formula; symmetry; theory; electron mass (in the ab plane) [m_e]; electron mass (along c) [m_e]
CdHgRb2Cl6; I4/m; r2SCAN+rVV10; 0.37; 0.33